Q: What does r2SCAN meta-GGA give for BiMg8RhSn14O40 in Pm?
A: The magnetic moment is 0.00 μB/formula unit.

Task: estimate the r2SCAN+U result for FeNi2O24P6Ti3 in #146.
Answer: magnetic moment 0.00 μB/formula unit

Task: estimate the r2SCAN+rVV10 result for As2Cs2O6Pu in #12.
Answer: magnetic moment 0.00 μB/formula unit

Q: What does PBEsol+U give for K2NiO2S2Sr2 in #139 (remark: another spin order may be lower)?
A: The magnetic moment is 2.00 μB/formula unit.

Q: What does HSE06 hybrid DFT give for Al4SnO8 in C2/m?
A: The magnetic moment is 0.00 μB/formula unit.

Q: What does r2SCAN meta-GGA give for B7BeDy2Mn2 in #26 (remark: 4f moments left out)?
A: The magnetic moment is 0.00 μB/formula unit.

Task: estimate the r2SCAN+rVV10 result for Co4GeC13O13 in P-1.
Answer: magnetic moment 0.00 μB/formula unit

Q: What does r2SCAN+rVV10 give for LaO5TiY in #14?
A: The magnetic moment is 0.00 μB/formula unit.

Task: estimate the r2SCAN meta-GGA result for Al2O9Sc4 in #165.
Answer: magnetic moment 0.00 μB/formula unit

Task: estimate the DFT-LDA result for hexagonal Pd2Ge in P-62m.
Answer: magnetic moment 0.00 μB/formula unit

Task: estimate the r2SCAN+rVV10 result for CsAg2CdAlS4 in P2/c.
Answer: magnetic moment 0.00 μB/formula unit

Task: estimate the r2SCAN meta-GGA result for Fe3Ir in #166.
Answer: magnetic moment 9.30 μB/formula unit